DFT results

[r2SCAN meta-GGA] Sc3SeS2 [Immm]: calculated energy band gap = 0.0 eV